First-principles data

Pt6Cu5Si [No. 65] was studied in r2SCAN, where its electronic DOS at the Fermi energy equals 0.34 per eV per atom.
Holes in Sc2Se2S [No. 12] was studied in HSE06 with spin–orbit coupling, where its Seebeck coefficient α for a doping density of 1e+18/cm³ at 600 K equals 542 μV K⁻¹, its Seebeck coefficient α for a doping density of 1e+19/cm³ at 600 K equals 346 μV K⁻¹, its Seebeck coefficient α for a doping density of 1e+20/cm³ at 600 K equals 166 μV K⁻¹ and its Seebeck coefficient α for a doping density of 1e+21/cm³ at 600 K equals 61 μV K⁻¹.
Within HSE06, the Lu2Cu2In (1 0 0) surface [No. 127] (t_film = 10.9 Å) is found to have a WF of 3.33 eV.
Within r²SCAN+rVV10, the CaTiN2 (2 0 1) surface [No. 129] is found to have a surface energy per unit area of 1.49 J/m2.